DFT results

CsO6SbW (space group Ima2) was studied in r2SCAN, where its bulk modulus equals 121 GPa. Within r2SCAN, BaCd (space group Pm-3m) is found to have an interband ε_2 at 0.5 eV of 32, an interband ε_2 at 0.75 eV of 31, an interband ε_2 at 1 eV of 25, an interband ε_2 at 1.25 eV of 12, an interband ε_2 at 1.5 eV of 8.3 and an interband ε_2 at 2 eV of 13. C7H5MnNO5 (space group P21/c) was studied in r2SCAN+rVV10, where its rate of change of the band gap with pressure equals -101 meV/GPa, its calculated change in band gap per unit volumetric strain equals 3.21 eV, its calculated direct band gap deformation potential ∂E_g,dir/∂ln V equals 3.21 eV, its slope of ln(magnetic moment) vs. ln(volume) equals 0.02 and its bulk modulus equals 32.0 GPa. Within HSE06, VPd2Pt (space group P4/mmm) (-1.6% biaxial strain in the (100) plane) (remark: without LO-TO splitting) is found to have an ω_max(Γ) of 226 cm⁻¹. Within Boltzmann equation in PET-MAD, on a structure that the potential relaxed and DFT didn't, caesium metaborate (space group R-3c) (temperature: 300) is found to have a mean relative phonon linewidth at 300 K (BTE, machine-learning potential) of 13.10 %. Within r2SCAN+U, HfMoO4 (space group Cmmm) (remark: without LO-TO splitting) is found to have an ω_max(Γ) of 792 cm⁻¹. Al4As4GaP (space group R3m) was studied in PET-MAD-S 1.6 (machine-learned potential) (remark: without LO-TO splitting), where its ω_max(Γ) equals 412 cm⁻¹. NbN (10-10) (P-6m2) with a NbP (001) (I4_1md) overlayer was studied in r2SCAN+rVV10, where its minimum atom–atom distance between film and substrate equals 2.02 Å. Ga3Ir4La2Zn (space group P-4m2) was studied in r2SCAN, where its CIELAB lightness L* equals 79, its a* equals 0.00, its b* (CIELAB color) equals -2 and its C* (CIELAB color) equals 2. CrF4Sr (space group I4/mcm) was studied in r2SCAN+U, where its maximum phonon wavenumber equals 565 cm⁻¹, its zone-center wavenumber ν_LO of the highest longitudinal mode equals 562 cm⁻¹, its average phonon frequency equals 244 cm⁻¹, its Debye temperature θ_D from the average phonon frequency equals 468 K, its max. phononic bandgap width equals 45 cm⁻¹ and its ZPVE equals 45.4 meV atom⁻¹. Within PBE0, tetragonal yttrium orthoniobate ((001) biaxial strain, ε = +2.4%) is found to have a calculated band-gap energy of 6.14 eV. In the lab, unstrained YNbO4 (C2/c) shows a band gap of 4.1 eV. Within r2SCAN+rVV10, Cl8Cs2Hf (space group C2/m) is found to have an energy spacing of the two uppermost valence bands of 0.03 eV. Within r2SCAN+U, Ag5F12Mn2 (space group C2/m) is found to have an energy above hull (E_hull) of 50 meV atom⁻¹ and a ρ_calc of 5.29 g/cc. Pt4RuTa5 (space group P4/mmm) was studied in r2SCAN, where its energy width ΔE of the hyperbolic window equals 0.00 eV and its mean imaginary dielectric constant ε₂ due to interband transitions at wavelengths of 800 to 2500 nm equals 43. Within r2SCAN+rVV10, Bi5Ca8Sn (space group I-4) is found to have an electric field gradient V_zz at Sn of 3.82 ×10²¹ V/m² and a η of the EFG at Sn of 0.00. Sc2Rh6P (space group Fm-3m) was studied in r2SCAN, where its interband ε_2 at 0.5 eV equals 58, its interband ε_2 at 0.75 eV equals 30, its interband ε_2 at 1 eV equals 16, its interband ε_2 at 1.25 eV equals 17, its interband ε_2 at 1.5 eV equals 26 and its interband ε_2 at 2 eV equals 30.